Computed values

orthorhombic Rh3Ni3V2 (Pmmm, orthorhombic); r²SCAN; width of the energy range where the principal components of Re ε differ in sign 0.00 eV; average interband ε₂ between 800 and 2500 nm 64
hexagonal Zr3AlN2 (P63/mmc, hexagonal); r²SCAN; width of the energy range where the principal components of Re ε differ in sign 0.00 eV; average interband ε₂ between 800 and 2500 nm 32
orthorhombic Al6GaAg2 (Immm, orthorhombic); r²SCAN; width of the energy range where the principal components of Re ε differ in sign 0.00 eV; average interband ε₂ between 800 and 2500 nm 66
tetragonal Zn8Ir (I4/mmm, tetragonal); r²SCAN; width of the energy range where the principal components of Re ε differ in sign 0.00 eV; average interband ε₂ between 800 and 2500 nm 40
monoclinic Pt7Mg3 (C2/m, monoclinic); r²SCAN; width of the energy range where the principal components of Re ε differ in sign 0.00 eV; average interband ε₂ between 800 and 2500 nm 58
monoclinic Zn2AuSr2 (C2/m, monoclinic); r²SCAN; width of the energy range where the principal components of Re ε differ in sign 0.00 eV; average interband ε₂ between 800 and 2500 nm 40
orthorhombic Al2Cu3Ni3 (Pmmm, orthorhombic); r²SCAN; width of the energy range where the principal components of Re ε differ in sign 0.00 eV; average interband ε₂ between 800 and 2500 nm 51
orthorhombic Ni4MnLa (Cmmm, orthorhombic); r²SCAN; width of the energy range where the principal components of Re ε differ in sign 0.00 eV; average interband ε₂ between 800 and 2500 nm 40
monoclinic NiSrGe (C2/m, monoclinic); r²SCAN; width of the energy range where the principal components of Re ε differ in sign 0.00 eV; average interband ε₂ between 800 and 2500 nm 24
monoclinic Ni4Sc7Y3 (C2/m, monoclinic); r²SCAN; width of the energy range where the principal components of Re ε differ in sign 0.00 eV; average interband ε₂ between 800 and 2500 nm 35
orthorhombic Pt5Ca2Ge3 (Ibam, orthorhombic); r²SCAN; width of the energy range where the principal components of Re ε differ in sign 0.00 eV; average interband ε₂ between 800 and 2500 nm 41
tetragonal PdLaBN (P4/nmm, tetragonal); r²SCAN; width of the energy range where the principal components of Re ε differ in sign 0.00 eV; average interband ε₂ between 800 and 2500 nm 15
orthorhombic Ag2Y3Ca (Pmc21, orthorhombic); r²SCAN; width of the energy range where the principal components of Re ε differ in sign 0.00 eV; average interband ε₂ between 800 and 2500 nm 32
CeSi2 (I41/amd); r²SCAN; width of the energy range where the principal components of Re ε differ in sign 0.00 eV; average interband ε₂ between 800 and 2500 nm 39
LaAuZn2 (Cmcm); r²SCAN; width of the energy range where the principal components of Re ε differ in sign 0.00 eV; average interband ε₂ between 800 and 2500 nm 40
orthorhombic GaAg2Mg2 (Cmc21, orthorhombic); r²SCAN; width of the energy range where the principal components of Re ε differ in sign 0.00 eV; average interband ε₂ between 800 and 2500 nm 60
Sc2MgIn5 (Amm2); r²SCAN; width of the energy range where the principal components of Re ε differ in sign 0.00 eV; average interband ε₂ between 800 and 2500 nm 52
orthorhombic In3Au2CuY2Ca (Amm2, orthorhombic); r²SCAN; width of the energy range where the principal components of Re ε differ in sign 0.00 eV; average interband ε₂ between 800 and 2500 nm 35
orthorhombic Zn3PtLa (Cmcm, orthorhombic); r²SCAN; width of the energy range where the principal components of Re ε differ in sign 0.00 eV; average interband ε₂ between 800 and 2500 nm 54
orthorhombic Nb5Sr5O17 (Pnnm, orthorhombic); r²SCAN; width of the energy range where the principal components of Re ε differ in sign 0.18 eV; average interband ε₂ between 800 and 2500 nm 4.3
tetragonal Ga2ZnNi3 (P4/mmm, tetragonal); r²SCAN; width of the energy range where the principal components of Re ε differ in sign 0.00 eV; average interband ε₂ between 800 and 2500 nm 9.8
orthorhombic GaZn2NiSr (Imm2, orthorhombic); r²SCAN; width of the energy range where the principal components of Re ε differ in sign 0.00 eV; average interband ε₂ between 800 and 2500 nm 32
tetragonal AlZn4 (I4/m, tetragonal); r²SCAN; width of the energy range where the principal components of Re ε differ in sign 0.00 eV; average interband ε₂ between 800 and 2500 nm 24
orthorhombic CdBa2Li2 (Immm, orthorhombic); r²SCAN; width of the energy range where the principal components of Re ε differ in sign 0.00 eV; average interband ε₂ between 800 and 2500 nm 28